With r²SCAN, we obtain for CdAl4As4S in R3m, rhombohedral a magnetic moment of 0.00 μB per formula unit.
With r²SCAN, we obtain for La4Ga3Si in Pmm2 a net moment of 1.37 μB/formula unit.
Calculations on sodium thallium indium fluoride (NaTl2InF6) in Fm-3m, cubic with r2SCAN+rVV10 yield a net moment m per formula unit of 0.00 μB.
With HSE, we obtain for zinc molybdate in C2/m, monoclinic a net moment m per formula unit of 0.00 μB.
Calculations on ZrTi2Te in Cmcm with r²SCAN yield a net moment per formula unit of 0.00 μB.
Calculations on AcAuZn intermetallic in P6_3/mmc, hexagonal with r²SCAN yield a total magnetic moment of 0.00 μB/formula unit.
With r²SCAN, we obtain for magnesium cobalt arsenide (Mg2Co3As) in R-3m, rhombohedral a total spin moment of 0.00 μB/formula unit.
Calculations on La2TbAg intermetallic in I4/mmm, tetragonal with HSE (remark: another spin order may be lower) yield a magnetic moment of 6.90 μB/formula unit.
With r²SCAN, we obtain for KDyTe2 in R-3m (remark: 4f moments left out) a net moment of 0.00 μB/formula unit.
Calculations on actinium cobalt manganese oxide (Ac2CoMnO6) in C2/m, monoclinic with r2SCAN+U yield a net magnetisation of 6.0 μB per formula unit.
With r2SCAN+U, we obtain for Sr2CoSbO6 in I4/mmm, tetragonal a net magnetisation of 0.00 μB per formula unit.
With LAK, we obtain for vanadium aluminum oxide (VAlO3) in R32, rhombohedral (remark: other calculations of this phase find no net moment) a magnetic moment per formula unit of 2.0 μB.
Calculations on double perovskite La2MgZrO6 with r²SCAN yield a magnetic moment per formula unit of 0.00 μB.
Calculations on FeCo2 intermetallic in P2_1/m, monoclinic with HSE (remark: another spin order may be lower) yield a net moment per formula unit of 6.34 μB.
Calculations on ScSbCo2O6 in R3 with HSE (remark: not the ground state) yield a net moment per formula unit of 6.0 μB.
Calculations on Al2(CN2)3 in R-3c, rhombohedral with HSE06+D3 yield a net moment of 0.00 μB/formula unit.